compound	symmetry	case	functional	result	experiment
Cu2 Ni1 Sc4 Zn1	R-3m	-	DFT (r2SCAN)	E above hull 2 meV atom⁻¹; atomization energy per atom 4.10 eV/atom; N(EF) 0.56 per eV per atom; γ_bare 10.56 mJ/(mol K²); density 5.27 g/cm3	-
As1 Mo1 P3 Ta3	Amm2	-	PBEsol+DMFT	electronic heat capacity coefficient 9.520 mJ/(mol K²)	-
Co4 Hf3 In4 Ni4 Zr1	P-43m	-	PBEsol+DMFT	electronic heat capacity coefficient 66.62 mJ/(mol K²)	-
B1 Co1	I41/amd	double counting: fixed, bands: r2scan, kelvin: 600	r2SCAN+DMFT at 600 K with a fixed double counting	percentage of magnetic-ion-derived states at the poorer edge of the DMFT gap Eg, reported as 0 if Eg is zero or set by a wide band 0.00 %; electronic heat capacity coefficient by DMFT 3.4 mJ/(mol K²)	B1 Co1 (Pnma): Sommerfeld coefficient 0.66 mJ/(mol K²)